(GdxY1−x)2WO6 (x = 0.375) in P212121, randomly mixed alloy / r²SCAN / mean magnitude of ms(Gd) inside atomic spheres 6.86 μ_B
LuxY1−xVO3 (x = 0.25) in Pnma, randomly mixed alloy / r2SCAN+U / mean magnitude of ms(V) inside atomic spheres 1.52 μ_B
BaMo0.25Sn0.75O3 in Pm-3m, random alloy / r2SCAN+U / mean magnitude of ms(Mo) inside atomic spheres 1.09 μ_B
(ScxGd1−x)2O3 (x = 0.25) in Ia-3, randomly mixed alloy / r²SCAN / mean magnitude of ms(Gd) inside atomic spheres 6.84 μ_B
HfxW1−xSe2 (x = 0.952) in P-3m1, randomly mixed alloy / r2SCAN+rVV10 / mean magnitude of ms(W) inside atomic spheres 1.12 μ_B
CoxMn1−xSi (x = 0.75) in P213, randomly mixed alloy / r²SCAN / mean magnitude of ms(Co) inside atomic spheres 0.46 μ_B / mean magnitude of ms(Mn) inside atomic spheres 1.18 μ_B
Ni0.875Zn0.125TiO3 in R-3, random alloy / r2SCAN+U / mean magnitude of ms(Ni) inside atomic spheres 1.69 μ_B
Co0.75Re0.25 in P63/mmc, random alloy / r²SCAN / mean magnitude of ms(Re) inside atomic spheres 0.06 μ_B / mean magnitude of ms(Co) inside atomic spheres 1.64 μ_B